Simulation summary

According to r²SCAN, the Mössbauer hyperfine parameters of 121Sb in rhombohedral NaLi6SbO6 in R-3m has an isomer shift against InSb (Sb) of 8.00 mm/s, a quadrupole coupling (Sb) of -1.37 mm/s, a field gradient Vzz (Sb) of 3.12 ×10²¹ V/m² and a field gradient's asymmetry (Sb) of 0.00.
According to r²SCAN, the 121Sb Mössbauer spectrum of SrAl4Sb2O12 in I4/m has an isomer shift against InSb (Sb) of 8.28 mm/s, a quadrupole coupling (Sb) of -2.25 mm/s, a field gradient Vzz (Sb) of 5.14 ×10²¹ V/m² and a field gradient's asymmetry (Sb) of 0.03.
According to r²SCAN+rVV10, the Mössbauer hyperfine parameters of 121Sb in monoclinic Y4SbAs2Te in P2/m has an isomer shift against InSb (Sb) of 1.59 mm/s, a quadrupole coupling (Sb) of 0.38 mm/s, a field gradient Vzz (Sb) of 0.88 ×10²¹ V/m² and a field gradient's asymmetry (Sb) of 1.
At the r²SCAN+rVV10 level, the Mössbauer hyperfine parameters of 121Sb in tetragonal NaAg2SbS4 in I-42m shows an isomer shift against InSb (Sb) of 1.95 mm/s, a quadrupole coupling (Sb) of -0.87 mm/s, a field gradient Vzz (Sb) of 1.98 ×10²¹ V/m² and a field gradient's asymmetry (Sb) of 0.00.
According to r²SCAN+rVV10, the Mössbauer hyperfine parameters of 121Sb in monoclinic Tl2MnSb2S6 in C2/m has an isomer shift against InSb (Sb) of -5.61 mm/s, a quadrupole coupling (Sb) of -0.95 mm/s, a field gradient Vzz (Sb) of 2.16 ×10²¹ V/m² and a field gradient's asymmetry (Sb) of 0.43.
According to r²SCAN+rVV10, the Mössbauer hyperfine parameters of 121Sb in triclinic ordered Rb0.5Li0.5SbCl4 in P-1 has an isomer shift against InSb (Sb) of -7.09 mm/s, a quadrupole coupling (Sb) of 7.43 mm/s, a field gradient Vzz (Sb) of -16.9 ×10²¹ V/m² and a field gradient's asymmetry (Sb) of 0.56.
According to r²SCAN+rVV10, the Mössbauer hyperfine parameters of 121Sb in rhombohedral Rb2K2ZnSb2 in R-3m has an isomer shift against InSb (Sb) of 0.77 mm/s, a quadrupole coupling (Sb) of -4.86 mm/s, a field gradient Vzz (Sb) of 11.1 ×10²¹ V/m² and a field gradient's asymmetry (Sb) of 0.00.
At the r²SCAN+rVV10 level, the 121Sb Mössbauer spectrum of Ca6IrSb2 in P-62m shows an isomer shift against InSb (Sb) of 1.44 mm/s.
At the r²SCAN+rVV10 level, the Mössbauer hyperfine parameters of 121Sb in tetragonal Ca2Zr2BiSb in P4mm shows an isomer shift against InSb (Sb) of 1.97 mm/s, a quadrupole coupling (Sb) of -0.27 mm/s, a field gradient Vzz (Sb) of 0.62 ×10²¹ V/m² and a field gradient's asymmetry (Sb) of 0.00.
According to r²SCAN+rVV10, the 121Sb Mössbauer spectrum of BaIn2Sb2 in P63/mmc has an isomer shift against InSb (Sb) of 0.60 mm/s, a quadrupole coupling (Sb) of 5.79 mm/s, a field gradient Vzz (Sb) of -13.2 ×10²¹ V/m² and a field gradient's asymmetry (Sb) of 0.00.
According to r²SCAN, the Mössbauer hyperfine parameters of 121Sb in tetragonal MgPd14Sb in P4/mmm has an isomer shift against InSb (Sb) of 1.94 mm/s, a quadrupole coupling (Sb) of 1.43 mm/s, a field gradient Vzz (Sb) of -3.27 ×10²¹ V/m² and a field gradient's asymmetry (Sb) of 0.00.
According to r²SCAN+rVV10, the Mössbauer hyperfine parameters of 121Sb in tetragonal neptunium monoantimonide in P4/mmm has an isomer shift against InSb (Sb) of 0.43 mm/s, a quadrupole coupling (Sb) of -9.85 mm/s, a field gradient Vzz (Sb) of 22.5 ×10²¹ V/m² and a field gradient's asymmetry (Sb) of 0.10.
At the r²SCAN level, the Mössbauer hyperfine parameters of 121Sb in tetragonal MgZrPt2Sb2 in I-42d shows an isomer shift against InSb (Sb) of 1.85 mm/s, a quadrupole coupling (Sb) of 3.56 mm/s, a field gradient Vzz (Sb) of -8.12 ×10²¹ V/m² and a field gradient's asymmetry (Sb) of 0.77.
According to r²SCAN, the Mössbauer hyperfine parameters of 121Sb in tetragonal Ti4FeSb2 in I4/mcm has an isomer shift against InSb (Sb) of 1.12 mm/s, a quadrupole coupling (Sb) of -2.26 mm/s, a field gradient Vzz (Sb) of 5.16 ×10²¹ V/m² and a field gradient's asymmetry (Sb) of 0.26.
According to r²SCAN, the 121Sb Mössbauer spectrum of ScPd9Sb2 in P4/mmm has an isomer shift against InSb (Sb) of 0.57 mm/s, a quadrupole coupling (Sb) of -1.22 mm/s, a field gradient Vzz (Sb) of 2.79 ×10²¹ V/m² and a field gradient's asymmetry (Sb) of 0.00.
At the r²SCAN+rVV10 level, the Mössbauer hyperfine parameters of 121Sb in tetragonal LaZrSb in I4/mmm shows an isomer shift against InSb (Sb) of 1.75 mm/s, a quadrupole coupling (Sb) of -1.08 mm/s, a field gradient Vzz (Sb) of 2.47 ×10²¹ V/m² and a field gradient's asymmetry (Sb) of 0.00.